Computed values

According to r2SCAN meta-GGA, K$_2$ZnS$_2$ (space group Ibam, #72) has a unit cell volume (Z = 4) of 523.2 Å³.
At the DFT (PBEsol) level, TiNbCr$_4$ (space group F$\bar{4}$3m, #216) shows a volume of the conventional unit cell (Z = 4) of 317.7 Å³.
According to vdW-DF3-opt2, thallium lead iodide (space group Cmcm, #63) has a unit cell volume (20 atoms) of 812.6 Å³ and a volume per atom of 40.63 Å³.
At the SevenNet-l3i5 (machine-learned potential) level, Rb$_2$RuBr$_6$ (space group Fm$\bar{3}$m, #225) shows a unit-cell volume (36 atoms) of 1232 Å³.
At the r2SCAN meta-GGA level, Zn2GaAl (space group C2/m) shows a unit-cell volume of 123.9 Å³ and a number of formula units Z of 2.
At the DFT-LDA level, MoReS4 (space group P-6m2) shows a unit cell volume (Z = 1) of 99.42 Å³ and a volume per atom of 16.57 Å³.
According to SevenNet-0+D3(BJ) (machine-learned potential), H12CuSiN2O6 (space group P-1) has a unit cell volume of 146.1 Å³, a number of atoms in the cell of 22 and a volume per atom of 6.642 Å³.
According to r²SCAN+rVV10, In$_2$GeSe$_2$ (space group Pnma, #62) has a volume of the unit cell (Z = 4) of 573.2 Å³.
At the PET-OMAD-S+D3(BJ) (machine-learned potential) level, LiCaP (space group P$\bar{6}$2m, #189) shows a cell volume of 160.1 Å³ and a number of formula units Z of 3.
According to r2SCAN meta-GGA, ordered CdS$_{0.2}$Te$_{0.8}$ (space group I$\bar{4}$m2, #119) has a unit cell volume of 661.7 Å³ and a number of atoms in the cell of 20.
At the rigid-ion Morse (force field) level, SrAl$_2$TiO$_6$ (space group Imm2, #44) shows a unit cell volume of 209.0 Å³, a number of atoms in the cell of 20 and a volume per atom of 10.45 Å³.
According to r²SCAN+rVV10, RhZn3As3 (space group C2/m) has a cell volume V (Z = 4) of 511.6 Å³ and a volume per atom of 18.27 Å³.